Simulation summary

GdBe₂B₄O₈(BO₃) in Pna2₁, orthorhombic; r²SCAN; mean local plus induced spin moment per Gd atom: 7 Bohr magnetons
AgCuSbO₄ in Imma, orthorhombic; r2SCAN+U; mean local plus induced spin moment per Cu atom: 1 Bohr magnetons
K2VCl4F2 in C2/m; r2SCAN+U; mean local plus induced spin moment per V atom: 1 Bohr magnetons
GdBrCl₂ in C2/m, monoclinic; r2SCAN+rVV10; mean local plus induced spin moment per Gd atom: 7 Bohr magnetons
CsV2Cl6 in C2/m; r²SCAN; mean local plus induced spin moment per V atom: 2.5 Bohr magnetons
Y₃Ti₂Al₉ in Immm, orthorhombic; r²SCAN; mean local plus induced spin moment per Ti atom: 1.07 Bohr magnetons
NiPtF₆ in P-31c, trigonal; r2SCAN+U; mean local plus induced spin moment per Ni atom: 2 Bohr magnetons
MnAl₂TeO₈ in Cmmm, orthorhombic; r2SCAN+U; mean local plus induced spin moment per Mn atom: 3 Bohr magnetons
Mn₃SnO₈ in R-3m, rhombohedral; r2SCAN+U; mean local plus induced spin moment per Mn atom: 3 Bohr magnetons
6H-perovskite LiBa₃Ir₂O₉; r²SCAN; mean local plus induced spin moment per Ir atom: 2.11 Bohr magnetons
K₂CoPt₂O₆ in C2/m, monoclinic; r2SCAN+U; mean local plus induced spin moment per Co atom: 3 Bohr magnetons
Sr3CoO5 in I4/mcm; r2SCAN+U; mean local plus induced spin moment per Co atom: 5 Bohr magnetons
Ag₂ReF₇ in C2/c, monoclinic; r²SCAN; mean local plus induced spin moment per Re atom: 2 Bohr magnetons
MnSe in P4/nmm, tetragonal; r²SCAN; mean local plus induced spin moment per Mn atom: 4.65 Bohr magnetons
Ba₂V₂O₅ in P4/mmm, tetragonal; r²SCAN; mean local plus induced spin moment per V atom: 1.77 Bohr magnetons
InVSe₃ in P2₁/m, monoclinic; r²SCAN; mean local plus induced spin moment per V atom: 2 Bohr magnetons
NiU₃O₁₀ in P-1, triclinic; r2SCAN+U; mean local plus induced spin moment per Ni atom: 2 Bohr magnetons
CuZn₂WO₆ in P2₁/c, monoclinic; r2SCAN+U; mean local plus induced spin moment per Cu atom: 1 Bohr magnetons